First-principles data

With DFT (PBEsol), we obtain for Co2TiSi2 (I4/mmm) a unit cell volume (10 atoms) of 124.7 Å³.
With DFT (r2SCAN), we obtain for K2BaSnI6 (R3) a unit cell volume (hexagonal axes, 30 atoms) of 1476 Å³.